ZrCu in Pm-3m by PBEsol (remark: doubtful) => net moment 0.00 μB/formula unit
monoclinic Ge1 Os1 S1 in P2$_1$/c, monoclinic by r²SCAN => net moment 0.00 μB/formula unit
C15 HfV2 in Fd-3m by r2SCAN+rVV10 => net moment 0.38 μB/formula unit
monoclinic Ga1 In1 Te2 in C2/m, monoclinic by r2SCANh => net moment 0.00 μB/formula unit
tetragonal Bi1 O1 Th1 in P4/nmm, tetragonal by r2SCAN+rVV10 => net moment 0.00 μB/formula unit
MnPt2 in Immm by HLE17 (remark: not the ground state) => net moment 4.70 μB/formula unit
monoclinic Ir1 Se1 Sn1 in P2$_1$, monoclinic by r²SCAN => net moment 0.00 μB/formula unit
orthorhombic In1 Ir3 S5 in Pmn2$_1$, orthorhombic by r²SCAN => net moment 0.00 μB/formula unit
tetragonal Rh4 Sn1 Ta3 in P4/mmm, tetragonal by PBE => net moment 0.00 μB/formula unit
triclinic Fe5 Mn2 in P$\bar{1}$, triclinic by HSE06 => net moment 22.10 μB/formula unit
monoclinic F11 Mn1 Na1 Zr2 in C2/m, monoclinic by r2SCAN+U => net moment 0.00 μB/formula unit
Gd2Co7 in R-3m by r²SCAN => net moment 4.29 μB/formula unit
orthorhombic Co5 Cu1 in Cmmm, orthorhombic by HSE06 (remark: doubtful: the cell isn't fully relaxed; another spin order may be lower) => net moment 9.88 μB/formula unit
tetragonal Bi1 O8 V2 Y1 in I$\bar{4}$m2, tetragonal by r²SCAN => net moment 0.00 μB/formula unit
tetragonal Ir6 Ni1 Pt1 in P4/nmm, tetragonal by PBEsol (remark: another spin order may be lower) => net moment 0.65 μB/formula unit
CeTh2O6 in Immm by r²SCAN => net moment 0.00 μB/formula unit
CoPdNi2 in R-3m by PBEsol (remark: another spin order may be lower) => net moment 3.23 μB/formula unit
monoclinic LiYW$_2$O$_8$ (lithium yttrium double tungstate) in P2/c, monoclinic by r²SCAN => net moment 0.00 μB/formula unit
orthorhombic Fe6 Ga1 Ge1 in Amm2, orthorhombic by PBEsol (remark: another spin order may be lower) => net moment 12.61 μB/formula unit
cubic MnZrF6 in Fm-3m by r2SCAN+U => net moment 0.00 μB/formula unit
CaGa2Ge2 in P-3m1 by r²SCAN => net moment 0.00 μB/formula unit
tetragonal TlTe (thallium monotelluride) in I4/mcm, tetragonal by HSE06 => net moment 0.00 μB/formula unit
LiYS2 in I41/amd by r²SCAN => net moment 0.00 μB/formula unit
LiGaGe in P63mc by r2SCAN+rVV10 => net moment 0.00 μB/formula unit